Task: estimate the r2SCAN result for Sr$_{2}$ZnSi$_{2}$O$_{7}$ (space group P$\bar{4}$2$_{1}$m) (remark: signs depend on the cell's orientation).
Answer: ionic part of the EO coefficient r$_{41}$ 0.48 pm/V and ionic part of the EO coefficient r$_{63}$ 0.16 pm/V

Task: estimate the r2SCAN result for AcYRb<sub>2</sub>O<sub>4</sub> (space group P2/m).
Answer: d$_{NN}$(Y–O) 2.31 Å, d$_{NN}$(Ac–O) 2.51 Å and d$_{NN}$(Rb–O) 2.92 Å

Task: estimate the r2SCAN+rVV10 result for In7AsP6 (space group R3).
Answer: theoretical density 4.89 g/cm3, decomposition energy (negative if stable) 1 meV per atom and crystal binding energy relative to isolated atoms 3.41 eV/atom

Task: estimate the r2SCAN shifted to the HSE06 gap result for Y$_{5}$Os$_{2}$O$_{12}$ (space group C2/m).
Answer: direct absorption edge (α = 10 μm⁻¹) 1.88 eV and ideal solar cell efficiency for a 0.5 μm thick absorber with direct absorption only 19.5 %

Task: estimate the r2SCAN+U result for Fe2WO6 (space group Pnnm).
Answer: K$_{0}$ 138 GPa

Task: estimate the HSE06 result for Sr$_{2}$PtHfO$_{6}$ (space group P2$_{1}$/c).
Answer: calculated band-gap energy 3.53 eV

Task: estimate the r2SCAN+rVV10 result for BaPtBi (space group C2/m).
Answer: V/N 30.8 Å³/atom

Task: estimate the r2SCAN+rVV10 result for TlCaSeI (space group R3m).
Answer: d$_{NN}$(Ca–Se) 2.90 Å, d$_{NN}$(Tl–Se) 3.14 Å and d$_{NN}$(Ca–I) 3.19 Å

Task: estimate the r2SCAN result for PtNa<sub>2</sub>Cl<sub>2</sub>F<sub>4</sub> (space group C2/m).
Answer: electron DOS effective mass 8.1 m_e, conduction-band effective DOS at 300 K 5.7e+20 cm⁻³, energy separation between the two lowest conduction bands 0.51 eV, hole mass 2.0 m_e, hole DOS mass m$_{dh}$ 4.9 m_e and 300 K effective density of valence-band states N$_{V}$ 2.7e+20 cm⁻³

Q: What does HSE06+SOC give for electrons in SrLa2HfO6 (space group R3)?
A: The S (300 K, doping 1e+18 cm⁻³) is -412 μV/K, the S (300 K, doping 1e+19 cm⁻³) is -222 μV/K, the S (300 K, doping 1e+20 cm⁻³) is -76 μV/K and the S (300 K, doping 1e+21 cm⁻³) is -40 μV/K.

Q: What does r2SCAN give for CaPdPb (space group P$\bar{6}$2m)?
A: The reflectance at 450 nm is 49 %, the reflectance at 550 nm is 61 %, the reflectance at 633 nm is 54 % and the reflectance at 650 nm is 52 %.

Task: estimate the PBEsol result for TaTiRu$_{10}$ (space group Imm2).
Answer: formation energy from the elements -0.10 eV/atom